{"formula": "TiCo₇", "sg": "#225", "xc": "PBEsol", "density of states N(E) averaged over approximately EF ± 0.2 eV [states/eV per atom]": 1.231, "degree of spin polarisation around EF [%]": -47.23, "highest spin magnetic moment among all atomic sites [Bohr magnetons]": 1.495}
{"formula": "PdF₄ (palladium tetrafluoride)", "sg": "#43", "case": "positive charge carriers (holes)", "xc": "r2SCAN + SOC", "remark": "The undoped crystal's own electrons and holes change the coefficient by 10 μV/K or more up to 10¹⁹ per cm³ at 900 K, and the second set's often at heavier doping and lower temperature too. Those values hang on the gap, and on giving electrons and holes the same relaxation time. r2SCAN usually makes a gap too narrow. HSE06 gives these bands a gap of 2.97 eV; The holes are so heavy that they may hop rather than move in bands, which the calculation assumes", "peak relaxation-time-normalized power factor at 300 K [×10¹⁰ W/(m K² s)]": 11, "peak relaxation-time-normalized power factor at 600 K [×10¹⁰ W/(m K² s)]": 14, "peak relaxation-time-normalized power factor at 900 K [×10¹⁰ W/(m K² s)]": 15}
{"formula": "Co2ZrSi2", "sg": "I4/mmm", "case": "Mn substituting for Si, 1 in 10", "xc": "r2SCAN", "density of states N(E) averaged over approximately EF ± 0.4 eV [states/eV per atom]": 0.534, "degree of spin polarisation around EF [%]": 5.85, "M_tot per cell [Bohr magnetons]": 3.836, "highest spin magnetic moment among all atomic sites [Bohr magnetons]": 3.058}
{"formula": "Cu₃TaTe₂Se₂", "sg": "#35", "xc": "r2SCAN + SOC", "900 K conductivity-to-relaxation-time ratio (undoped) [×10¹⁸ per Ω m s]": 0.0030}
{"formula": "AlInWO6", "sg": "P312", "xc": "PBEsol", "εs": 28.2}
{"formula": "ZnVSi₂O₆", "sg": "#15", "xc": "r2SCAN + SOC", "V orbital magnetic moment (spin quantization axis along b) [Bohr magnetons]": -0.025}
{"formula": "HgTe (mercury telluride)", "sg": "#216", "xc": "HSE06+D3", "theoretical band gap [eV]": 0.00, "experiment": "band gap = 0.0 eV (300 K)"}
{"formula": "RuSbP", "sg": "#31", "case": "positive charge carriers (holes)", "xc": "r2SCAN + SOC", "remark": "The undoped crystal's own electrons and holes change the coefficient by 10 μV/K or more up to 10¹⁸ per cm³ at 300 K, up to 10²⁰ at 600 K and up to 10²⁰ at 900 K, and the second set's often at heavier doping and lower temperature too. Those values hang on the gap, and on giving electrons and holes the same relaxation time. r2SCAN usually makes a gap too narrow. HSE06 gives these bands a gap of 0.61 eV", "(PF/τ)_max (300 K, abs(S) ≥ 100 μV/K) [×10¹⁰ W/(m K² s)]": 8.1}
{"formula": "a-In₂₄.₁Zn₈.₄Hf₇.₆O₅₉.₈", "xc": "r2SCAN+rVV10", "remark": "a learned potential made the glass", "dens. [g/cm^3]": 7.263, "modulus of elasticity in tension [GPa]": 105.346, "average cation coordination number": 5.475, "bond length averaged over all bonds [Å]": 2.123, "formation energy relative to the pure elements [eV/atom]": -2.172}
{"formula": "LiBr (100) (Fm3̄m)/K₂Se (111) (Fm3̄m) stack", "xc": "r2SCAN+rVV10", "separation work [J/m^2]": 0.163, "shortest interfacial contact distance [Å]": 3.38, "interfacial dipole [eV]": 0.110}
{"formula": "AgRhTeO₆", "sg": "#163", "xc": "HSE06", "maximum magnitude of the atomic-sphere moment μ(Rh) [Bohr magnetons]": 0.59, "maximum magnitude of the atomic-sphere moment μ(Ag) [Bohr magnetons]": 0.51, "maximum magnitude of the atomic-sphere moment μ(O) [Bohr magnetons]": 0.13}
{"formula": "FrAgCl₃", "sg": "#221", "xc": "r2SCAN+rVV10", "DOS(EF) (with SOC) [per eV per atom]": 0.26}